We ran r2SCAN on Sr2NiGa5Si (Cmcm, no. 63) and found that its heat of formation is -0.50 eV atom⁻¹.
When Y5BSe4 (I4/m, no. 87) is calculated with r2SCAN, the L* value is 55, the CIE 1976 a* coordinate is 8, the color parameter b* is -2 and the C* value in CIELAB color space is 8.
We ran r2SCAN on Y5Au (C2/m, no. 12) and found that its K0 is 46 GPa.
When Sc8CP3Se4 (R-3m, no. 166) is calculated with r2SCAN, the position of the reflectivity dip is 390 nm and the reflectivity at the bottom of the spectral dip is 30 %.
We ran r2SCAN with HSE06 band edges on the Ga self-interstitial in Ga4SiO8 (C2/m, no. 12) (at the chemical potential limit most favorable to the defect) (remark: further charges may be stable) and found that its defect formation energy ΔHD,q (q = +3, EF = EV) is -6.19 eV, its defect formation energy ΔHD,q (q = +2, EF = EV) is -3.27 eV and its defect formation energy ΔHD,q (q = +1, EF = EV) is -0.55 eV.
When La4Pd12Zn (Im-3m, no. 229) is calculated with r2SCAN, the La 5d projected DOS at the Fermi level (states/eV per La atom) is 0.17, the La 4f projected DOS at the Fermi level (states/eV per La atom) is 0.019, the Pd 4d projected DOS at the Fermi level (states/eV per Pd atom) is 0.033 and the Zn 3d projected DOS at the Fermi level (states/eV per Zn atom) is 0.008.
When the (10-10) surface of La3IrNi2Zn3 (P-62m) (12.3 Å film) is calculated with vdW-DF-cx, the DOS within ~0.2 eV of EF is 0.715 states/eV per atom.
We ran r2SCAN on Na6Pb3P4S16 (R3m, no. 160) and found that its ordinary index of refraction no (E ⊥ c) is 2.295 and its refractive index for light polarized along the c axis is 2.186.
We ran r2SCAN on NaPbCuF6 (P312, no. 149) and found that its conduction-band effective mass is 5.60 mₑ.
We ran r2SCAN+rVV10 with HSE06 band edges on Li-terminated LiAlO2(101) covered by Tl(0001) and found that its n-type Schottky barrier height is 2.86 eV.
We ran PBEsol on Ir3Fe3Cu2 (Cmmm) (-1.2% biaxial strain in the (001) plane) and found that its cell length a is 7.014 Å, its b-axis lattice constant is 7.441 Å, its c is 3.770 Å, its mass density is 14.71 g/cm³, its mean distance to the closest neighbouring atom is 2.527 Å and its shortest Cu nearest-neighbour distance is 2.556 Å.
We ran r2SCAN+U on ZnNi7Fe16O32 (P1) and found that its Fe–O nearest-neighbor distance is 1.87 Å, its Zn–O nearest-neighbor distance is 1.94 Å and its Ni–O nearest-neighbor distance is 2.01 Å.
We ran LDA on Mg2ZnCd2O5 (Imm2, no. 44) and found that its conduction-band effective mass is 0.17 mₑ.
We ran r2SCAN on CaLaRh4Ge4 (P4/mmm, no. 123) and found that its Rh–Ge nearest-neighbor distance is 2.44 Å, its Ca–Ge nearest-neighbor distance is 3.22 Å and its La–Ge nearest-neighbor distance is 3.26 Å.
We ran v2-sregTM on Ti4MoRu3 (P4/mmm) and found that its DOS within ~0.4 eV of EF is 0.574 states/eV per atom.
When Y5ZrPt6 (Immm, no. 71) is calculated with r2SCAN, the calculated band-gap energy (incl. SOC) is 0.00 eV.
When Fr2AmO4 (I4/mmm, no. 139) is calculated with HSE06, the calculated minimum direct band gap is 1.79 eV.
When Au12Ge (Im-3, no. 204) is calculated with r2SCAN, the ħω_p is 5.07 eV, the RMS Fermi velocity is 7.08 ×10⁵ m/s and the λ × ρ0 is 14.3 ×10⁻¹⁶ Ω m².
When Sc2S3-type Lu2Se3 is calculated with r2SCAN+rVV10 shifted to the HSE06 gap, the calculated absorption onset relative to the band gap is 0.90 eV, the direct absorption onset at α = 10 μm⁻¹ is 3.13 eV, the direct optical absorption coefficient α at λ = 589 nm is 0.00 per μm and the ideal solar cell efficiency for a 0.5 μm thick absorber with direct absorption only is 5.2 %.
When NaGeSbO5 (C2/c, no. 15) is calculated with r2SCAN, the stiffness coefficient c46 is 20.5 GPa.
We ran r2SCAN+rVV10 on CeBr4 (P2/c) and found that its Ce–Br nearest-neighbor distance is 2.65 Å.
When Mg6Pd5In (Immm, no. 71) is calculated with r2SCAN, the unscreened free-carrier plasma energy ħω_p is 6.82 eV, the minimum Drude plasma frequency over polarization directions is 6.44 eV, the energy of the lowest-lying plasmon is 13.77 eV, the quasi-static Q_LSPR (−ε1/ε2) at 633 nm is 1.7, the solar absorptance of an opaque sample is 21 % and the daylight transmission at 10 nm thickness is 44 %.
When Mo on Nb's site in KNb3O8 (Cmcm) (site 8f at 0 0.37 0.06) is calculated with r2SCAN with HSE06 band edges, the (+/0) charge transition level above the VBM is 3.13 eV, the (+/0) charge transition level below the CBM is 1.00 eV and the (0/-) charge transition level above the VBM is 3.94 eV.
When Ca2NiPdSn4 (Amm2, no. 38) is calculated with r2SCAN, the L* value is 77, the CIE 1976 a* coordinate is 1, the color parameter b* is 0.00 and the C* value in CIELAB color space is 1.
When Na2HgSnS4 (I-4) is calculated with HSE06, the calculated electronic band gap is 2.60 eV.
We ran r2SCAN+U on Sr2CoO3Cl (P21/m, no. 11) and found that its 3d orbital population per Co atom (occupied states) is 6.9, its DOS-weighted average of E − E_VBM over occupied Co 3d states is -4.51 eV, its 2p orbital population per O atom (occupied states) is 5.2, its DOS-weighted average of E − E_VBM over occupied O 2p states is -2.24 eV, its 3p orbital population per Cl atom (occupied states) is 5.7 and its DOS-weighted average of E − E_VBM over occupied Cl 3p states is -2.96 eV.
When Ba2Pt6ZnGe (C2/m, no. 12) is calculated with r2SCAN, the 4s orbital population per Ge atom (occupied states) is 1.5, the occupied Ge 4s band centre relative to EF is -9.37 eV, the 4p orbital population per Ge atom (occupied states) is 3.0 and the occupied Ge 4p band centre relative to EF is -3.81 eV.
We ran r2SCAN+U on Ni3CoF8 (C222, no. 21) and found that its rms vibrational amplitude of nickel along a single axis at T = 0 K is 0.042 Å, its rms vibrational amplitude of cobalt along a single axis at T = 0 K is 0.044 Å and its rms vibrational amplitude of fluorine along a single axis at T = 0 K is 0.060 Å.
When TaTeS (P21/m, no. 11) is calculated with r2SCAN+rVV10, the electric field gradient Vzz at S is 1.39 ×10²¹ V/m², the η of the EFG at S is 0.12, the abs(CQ) for S is 2.33 MHz and the highest NQR transition frequency for S is 1.17 MHz.
When MnFeGe2 (P4/mmm, no. 123) is calculated with PBEsol+DMFT, the largest screened d-shell local moment in the paramagnetic phase is 0.736 μ_B, the largest equal-time local magnetic moment of any d shell is 2.053 μ_B and the quasiparticle mass enhancement is 1.677.
We ran GAM on the V3W3Cr2 (010) surface (Immm, no. 71) (8.5 Å thin film) and found that its electron work function is 4.61 eV.
We ran r2SCAN on V3Cr3Ge2 (Ia-3d, no. 230) and found that its mass density is 7.46 g/cm³, its decomposition energy (negative if stable) is 32 meV per atom, its cohesive energy is 4.25 eV atom⁻¹ and its N(EF) is 0.39 per eV per atom.